We ran r2SCAN+rVV10 and r2SCAN on Sb₂OSeS [C2/m] and found that its phonon frequency ω of the mode with the highest Raman intensity is 326 cm-1, its integrated intensity of the strongest Raman line as a percentage of the total is 26, its Raman efficiency (strongest line) is 6300 ×10⁻⁹ per cm per sr, its Raman efficiency summed over all modes is 24000 ×10⁻⁹ per cm per sr and its mean ε∞ is 9.25.
When Sc₄Mo₂Sn₃C₃ [C2/c] is calculated with r2SCAN, the principal EFG component Vzz at the Mo site is 5.06 ×10²¹ V/m², the EFG asymmetry parameter η at the Mo site is 0.59, the absolute value of the nuclear quadrupole coupling constant of molybdenum is 2.69 MHz and the Mo NQR frequency ν_NQR (highest line) is 0.761 MHz.
When TiTe₃ [P4/mmm] is calculated with SevenNet-0 (machine-learned potential), the minimum optical phonon frequency ω_min at the Γ point (imaginary modes negative) is -37.18 cm-1.
Experiment gives unstrained CdS (zincblende, F-43m) a band gap of 2.4 eV (300 K, direct). We ran PBEsol on zinc-blende CdS [F-43m] (-1% biaxial strain in the (110) plane) and found that its calculated band-gap energy is 0.99 eV.
We ran r2SCAN with spin–orbit coupling on Fe₂Pt₈Ag [C2/m] and found that its magnetic anisotropy constant K is 1.66 MJ/m³, its MAE is 0.86 meV per magnetic atom, its magnetocrystalline anisotropy field μ₀H_A is 6.4 T, its hardness parameter κ is 2.22, its theoretical limit of the magnetic energy product (BH)_max is 84 kJ/m³ and its μ₀M_spin is 0.65 T.
When Pd₉In₂Sb [P4/mmm] is calculated with r2SCAN, the E_f is -0.46 eV atom⁻¹.
When Ta₂Pd₃Se₈ [Pbam] is calculated with r2SCAN with HSE06 band edges, the EC − EF at the n-type dopability limit is -0.87 eV.
We ran r2SCAN on Sr₃Rh₄Zn₂ [C2/m] and found that its Sr-4d N(EF) per eV per Sr atom is 0.18, its Rh-4d N(EF) per eV per Rh atom is 1.02 and its Zn-3d N(EF) per eV per Zn atom is 0.017.